First-principles data

According to r2SCAN+rVV10, germanium(IV) selenide in Ibam has an energy above hull (E_hull) of 40 meV/atom, an E_coh of 3.42 eV/atom and a theoretical density of 4.40 g cm⁻³. In the lab, GeSe2 (orthorhombic) shows a density of 4.345 g/cm³. In the lab, GeSe2 (phase not stated) shows a cohesive energy of 3.14 eV per atom (heats of formation).
According to HSE06, a nearest-neighbor Va_Ga–Si_In pair in CuAu-I ordered InGaAs₂ in P-4m2 (alloy with ordered site occupancy) (remark: Si_In–v_Ga can rearrange into a lower defect) has a (1−/2−) CTL above the VBM of 0.37 eV and a (1−/2−) CTL below the CBM of 0.26 eV.
According to r2SCAN, Hf₅Te₄ in I4/m has an elastic compliance sum S11 + S12 at 0 K of 8.70 1/TPa, an elastic compliance S13 at 0 K of -4.67 1/TPa and an elastic compliance S33 at 0 K of 13.4 1/TPa.
At the r2SCAN level, Zr₃RuB₇ in Cmcm shows a ratio of absorption cross-section to particle volume for a small sphere suspended in water at wavelengths of 400 to 700 nm of 13 μm²/μm³ and a ratio of absorption cross-section to particle volume for a small sphere suspended in water at wavelengths of 700 to 1350 nm of 5.9 μm²/μm³.
According to r2SCAN+rVV10, Cs2NaLuBi2 in Ibam has an electric field gradient (EFG) Vzz at cesium nuclei of -0.84 ×10²¹ V/m², an EFG asymmetry (Cs) of 0.39, an absolute value of the nuclear quadrupole coupling constant of cesium of 0.069 MHz, a highest NQR transition frequency for Cs of 0.015 MHz, an electric field gradient (EFG) Vzz at sodium nuclei of -0.69 ×10²¹ V/m² and an EFG asymmetry (Na) of 0.95.
According to HLE17, K₂Pd₂PtTe₄ in C2/m has a directional harmonic mean hole mass ⟨1/mh*⟩⁻¹ of 0.895 m_0.
According to PET-OMAD-S+D3(BJ) (machine-learned potential), LiLa2TaO6 in P21/c (+3.6% shear strain between [100] and [010]) has an E_strained − E_unstrained of 2.561 meV/atom and a stress in shear of 1.772 GPa.
At the r2SCAN level, Ti₄Ga₅Al in P4/m (remark: metallic, and in good metals electrons carry most of the heat) shows a B/G of 1.47, a longitudinal wave velocity of 6.12 km s⁻¹, a transverse sound velocity of 3.66 km s⁻¹, a vm of 4.05 km s⁻¹, a ΘD of 484 K and a lower limit of lattice thermal conductivity of 1.2 W/mK.
According to G0W0@HSE06 with spin-orbit coupling, thallous telluride in P6₃/mmc has an E_inv (G0W0, negative for inverted bands) of 0.49 eV, an energy margin of the topological classification (G0W0) of 0.49 eV and a lasting inversion energy from one-shot GW of 0.49 eV.
At the r2SCAN+rVV10 level, 1T-stannic selenide shows a second-order elastic constant C11 of 112 GPa, a second-order elastic constant C12 of 30.2 GPa, a second-order elastic constant C13 of 13.0 GPa, a second-order elastic constant C33 of 28.6 GPa, a second-order elastic constant C44 of 9.3 GPa and a second-order elastic constant C14 of -1.3 GPa.
According to HSE06+D3(BJ), NdS₃ in Cmcm has a calculated bandgap energy of 0.00 eV.
According to r2SCAN+rVV10, calcium diiodide in P-3m1 (at T = 300 K) has a median mean free path of heat-carrying phonons of 18 nm, a median vg of heat-carrying phonons of 1.4 km s⁻¹ and a median lifetime of heat-carrying phonons of 12 ps.